full matrix elements in PBEsol, on HSE06's bands run on CuBTe2 (I-42d, #122), carriers: holes finished: full-matrix-element hole mobility = 3100 cm²/(V s)
full matrix elements in PBEsol, on HSE06's bands run on Mg2SnSiN4 (I-42m, #121) finished: full-matrix-element hole mobility = 23 cm²/(V s)